DFT results

compound  symmetry  theory  result
MnIrGe  P-62m  r²SCAN  second-order elastic constant C$_{11}$ 301 GPa; second-order elastic constant C$_{12}$ 154 GPa; second-order elastic constant C$_{13}$ 118 GPa; second-order elastic constant C$_{33}$ 237 GPa; second-order elastic constant C$_{44}$ 70.3 GPa
SbB$_{2}$O$_{4}$F  P3$_{2}$  r²SCAN  second-order elastic constant C$_{11}$ 137 GPa; second-order elastic constant C$_{12}$ 33.3 GPa; second-order elastic constant C$_{13}$ 41.7 GPa; second-order elastic constant C$_{33}$ 217 GPa; second-order elastic constant C$_{44}$ 51.8 GPa; second-order elastic constant C$_{14}$ -3.3 GPa
BaGe2  Pnma  r²SCAN  second-order elastic constant C$_{44}$ 19.9 GPa; second-order elastic constant C$_{55}$ 22.8 GPa; second-order elastic constant C$_{66}$ 22.4 GPa
SnNbSb  Fmmm  r²SCAN  second-order elastic constant C$_{44}$ 85.5 GPa; second-order elastic constant C$_{55}$ 66.2 GPa; second-order elastic constant C$_{66}$ 76.2 GPa
AgNi$_{8}$Y$_{3}$  R3m  r²SCAN  second-order elastic constant C$_{11}$ 218 GPa; second-order elastic constant C$_{12}$ 98.2 GPa; second-order elastic constant C$_{13}$ 89.0 GPa; second-order elastic constant C$_{33}$ 225 GPa; second-order elastic constant C$_{44}$ 51.3 GPa; second-order elastic constant C$_{14}$ -7.5 GPa
Pd$_{3}$CoSc$_{4}$  P4/mmm  r²SCAN  second-order elastic constant C$_{11}$ 167 GPa; second-order elastic constant C$_{12}$ 78.3 GPa; second-order elastic constant C$_{13}$ 93.1 GPa; second-order elastic constant C$_{33}$ 173 GPa; second-order elastic constant C$_{44}$ 47.6 GPa; second-order elastic constant C$_{66}$ 50.6 GPa
PtTa$_{2}$  Fmmm  r²SCAN  second-order elastic constant C$_{11}$ 255 GPa; second-order elastic constant C$_{12}$ 248 GPa; second-order elastic constant C$_{13}$ 195 GPa; second-order elastic constant C$_{22}$ 290 GPa; second-order elastic constant C$_{23}$ 168 GPa; second-order elastic constant C$_{33}$ 402 GPa
Ir$_{2}$BaF$_{12}$  P$\bar{1}$  r²SCAN+rVV10  second-order elastic constant C$_{11}$ 58.0 GPa; second-order elastic constant C$_{12}$ 18.3 GPa; second-order elastic constant C$_{13}$ 18.2 GPa; second-order elastic constant C$_{22}$ 46.6 GPa; second-order elastic constant C$_{23}$ 17.1 GPa; second-order elastic constant C$_{33}$ 45.2 GPa
MnTaP  Pnma  r²SCAN  second-order elastic constant C$_{11}$ 372 GPa; second-order elastic constant C$_{12}$ 181 GPa; second-order elastic constant C$_{13}$ 89.6 GPa; second-order elastic constant C$_{22}$ 336 GPa; second-order elastic constant C$_{23}$ 129 GPa; second-order elastic constant C$_{33}$ 315 GPa
ZrTaN3  Pnma  r²SCAN  second-order elastic constant C$_{44}$ 111 GPa; second-order elastic constant C$_{55}$ 114 GPa; second-order elastic constant C$_{66}$ 135 GPa
BiAuNi  F$\bar{4}$3m  r²SCAN  second-order elastic constant C$_{11}$ 146 GPa; second-order elastic constant C$_{12}$ 87.2 GPa; second-order elastic constant C$_{44}$ 19.5 GPa
lithium orthoantimonate (Li$_{3}$SbO$_{4}$)  P2/c  r²SCAN  second-order elastic constant C$_{11}$ 169 GPa; second-order elastic constant C$_{12}$ 54.5 GPa; second-order elastic constant C$_{13}$ 35.1 GPa; second-order elastic constant C$_{22}$ 181 GPa; second-order elastic constant C$_{23}$ 48.9 GPa; second-order elastic constant C$_{33}$ 263 GPa
Ir$_{4}$RhMn  C2/m  r²SCAN  second-order elastic constant C$_{11}$ 556 GPa; second-order elastic constant C$_{12}$ 185 GPa; second-order elastic constant C$_{13}$ 149 GPa; second-order elastic constant C$_{22}$ 568 GPa; second-order elastic constant C$_{23}$ 155 GPa; second-order elastic constant C$_{33}$ 599 GPa
GaYO$_{3}$  C2/c  r²SCAN  second-order elastic constant C$_{44}$ 57.4 GPa; second-order elastic constant C$_{55}$ 56.9 GPa; second-order elastic constant C$_{66}$ 59.6 GPa; second-order elastic constant C$_{15}$ -0.8 GPa; second-order elastic constant C$_{25}$ -8.1 GPa; second-order elastic constant C$_{35}$ 1.1 GPa
SnZn$_{2}$Se$_{4}$  I$\bar{4}$  r²SCAN+rVV10  second-order elastic constant C$_{11}$ 62.5 GPa; second-order elastic constant C$_{12}$ 37.4 GPa; second-order elastic constant C$_{13}$ 31.7 GPa; second-order elastic constant C$_{33}$ 62.0 GPa; second-order elastic constant C$_{44}$ 32.2 GPa; second-order elastic constant C$_{66}$ 38.7 GPa
AuY$_{2}$Se  Cmcm  r²SCAN  second-order elastic constant C$_{44}$ 43.9 GPa; second-order elastic constant C$_{55}$ 68.5 GPa; second-order elastic constant C$_{66}$ 25.5 GPa